First-principles data

When Cu₂ZnSiTe₂S₂ (Fmm2, no. 42) (calculated at 600 K) is calculated with r2SCAN, the frequency at which the normalised accumulated lattice thermal conductivity reaches 50% is 36 1/cm and the frequency at which the normalised accumulated lattice thermal conductivity reaches 90% is 58 1/cm.

When NiCo5O12 (P-1) (at 600 K) is calculated with r²SCAN+U+rVV10, the frequency at which the normalised accumulated lattice thermal conductivity reaches 50% is 150 1/cm and the frequency at which the normalised accumulated lattice thermal conductivity reaches 90% is 332 1/cm.

We ran r²SCAN+U on CaTaWO6 (P42nm) (at 600 K) and found that its frequency at which the normalised accumulated lattice thermal conductivity reaches 50% is 61 1/cm and its frequency at which the normalised accumulated lattice thermal conductivity reaches 90% is 209 1/cm.

When MgNiW2O8 (P1) (at 300 K) is calculated with r²SCAN+U, the frequency at which the normalised accumulated lattice thermal conductivity reaches 50% is 58 1/cm and the frequency at which the normalised accumulated lattice thermal conductivity reaches 90% is 167 1/cm.

We ran r2SCAN on ZnGa2GeN4 (I-42m) (at 300 K) and found that its frequency at which the normalised accumulated lattice thermal conductivity reaches 50% is 87 1/cm and its frequency at which the normalised accumulated lattice thermal conductivity reaches 90% is 207 1/cm.

We ran r2SCAN on MgZrNi₂Sb₂ (I4̄2d, no. 122) (calculated at 300 K) and found that its frequency at which the normalised accumulated lattice thermal conductivity reaches 50% is 68 1/cm and its frequency at which the normalised accumulated lattice thermal conductivity reaches 90% is 138 1/cm.

We ran r2SCAN on SrAl₄O₇ (C2/c, no. 15) (calculated at 600 K) and found that its frequency at which the normalised accumulated lattice thermal conductivity reaches 50% is 74 1/cm and its frequency at which the normalised accumulated lattice thermal conductivity reaches 90% is 387 1/cm.

When Ba₂SrO₃ (Fddd, no. 70) (calculated at 300 K) is calculated with r2SCAN, the frequency at which the normalised accumulated lattice thermal conductivity reaches 50% is 41 1/cm and the frequency at which the normalised accumulated lattice thermal conductivity reaches 90% is 202 1/cm.

When Ca₂Ti₃O₈ (C2/m, no. 12) (calculated at 300 K) is calculated with r2SCAN, the frequency at which the normalised accumulated lattice thermal conductivity reaches 50% is 67 1/cm and the frequency at which the normalised accumulated lattice thermal conductivity reaches 90% is 244 1/cm.

When CsGa₃(SeO₃)₂F₆ (P6₃mc, no. 186) (calculated at 600 K) is calculated with r2SCAN, the frequency at which the normalised accumulated lattice thermal conductivity reaches 50% is 43 1/cm and the frequency at which the normalised accumulated lattice thermal conductivity reaches 90% is 274 1/cm.

When Mg₁₄NiMnO₁₆ (Pmmm, no. 47) (calculated at 300 K) is calculated with r²SCAN+U, the frequency at which the normalised accumulated lattice thermal conductivity reaches 50% is 93 1/cm and the frequency at which the normalised accumulated lattice thermal conductivity reaches 90% is 307 1/cm.

When wesselsite (SrCuSi₄O₁₀) (calculated at 300 K) is calculated with r2SCAN, the frequency at which the normalised accumulated lattice thermal conductivity reaches 90% is 510 1/cm.

When SrHgO₂ (R3̄m, no. 166) (calculated at 300 K) is calculated with r2SCAN, the frequency at which the normalised accumulated lattice thermal conductivity reaches 50% is 38 1/cm and the frequency at which the normalised accumulated lattice thermal conductivity reaches 90% is 117 1/cm.

When α2-Ti₃Al (calculated at 600 K) is calculated with r2SCAN, the frequency at which the normalised accumulated lattice thermal conductivity reaches 50% is 126 1/cm and the frequency at which the normalised accumulated lattice thermal conductivity reaches 90% is 234 1/cm.

We ran r2SCAN on ν-SmBO₃ (calculated at 300 K) and found that its frequency at which the normalised accumulated lattice thermal conductivity reaches 50% is 61 1/cm and its frequency at which the normalised accumulated lattice thermal conductivity reaches 90% is 164 1/cm.

When NdVO4 (I41/amd) (at 300 K) is calculated with r2SCAN, the frequency at which the normalised accumulated lattice thermal conductivity reaches 50% is 62 1/cm and the frequency at which the normalised accumulated lattice thermal conductivity reaches 90% is 162 1/cm.

We ran r2SCAN on Zr2Ni2GaBi (I-42d) (at 600 K) and found that its frequency at which the normalised accumulated lattice thermal conductivity reaches 50% is 63 1/cm and its frequency at which the normalised accumulated lattice thermal conductivity reaches 90% is 139 1/cm.

We ran r²SCAN+U on Li₄FeSbO₆ (C2, no. 5) (calculated at 300 K) and found that its frequency at which the normalised accumulated lattice thermal conductivity reaches 50% is 66 1/cm and its frequency at which the normalised accumulated lattice thermal conductivity reaches 90% is 211 1/cm.

We ran r²SCAN+rVV10 on WMoTeSe₃ (P6̄m2, no. 187) (calculated at 600 K) and found that its frequency at which the normalised accumulated lattice thermal conductivity reaches 50% is 67 1/cm and its frequency at which the normalised accumulated lattice thermal conductivity reaches 90% is 111 1/cm.

When Cs₂PdCl₄ (P4/mmm, no. 123) (calculated at 300 K) is calculated with r²SCAN+rVV10, the frequency at which the normalised accumulated lattice thermal conductivity reaches 50% is 24 1/cm and the frequency at which the normalised accumulated lattice thermal conductivity reaches 90% is 54 1/cm.

We ran r2SCAN on Sr₃Ga₃SbSi₂O₁₄ (P321, no. 150) (calculated at 300 K) and found that its frequency at which the normalised accumulated lattice thermal conductivity reaches 50% is 56 1/cm and its frequency at which the normalised accumulated lattice thermal conductivity reaches 90% is 254 1/cm.

When SnV₄O₁₂ (C2, no. 5) (calculated at 300 K) is calculated with r2SCAN, the frequency at which the normalised accumulated lattice thermal conductivity reaches 90% is 729 1/cm.

When 3R-MoSe₂ (calculated at 300 K) is calculated with r²SCAN+rVV10, the frequency at which the normalised accumulated lattice thermal conductivity reaches 50% is 63 1/cm and the frequency at which the normalised accumulated lattice thermal conductivity reaches 90% is 126 1/cm.

When arsenopyrite-type FeAsSe (calculated at 600 K) is calculated with r2SCAN, the frequency at which the normalised accumulated lattice thermal conductivity reaches 50% is 98 1/cm and the frequency at which the normalised accumulated lattice thermal conductivity reaches 90% is 196 1/cm.